DFT results

Formula  Space group  Method  Remark  Result
B4Li3NO6  Cc, No. 9  r²SCAN  -  magnetic moment 0.00 μB/formula unit
Tl2Hf2MnF14  C2/m  PBE+U  another spin order may be lower  total moment μ_tot 5.00 μB per formula unit
CoGaMnRh  F-43m, No. 216  GGA-PBEsol  other calculations of this phase find no net moment  magnetic moment per formula unit 4.09 μB
Ca2NiRhSb2  Ibam, No. 72  r²SCAN  -  magnetic moment 0.00 μB per formula unit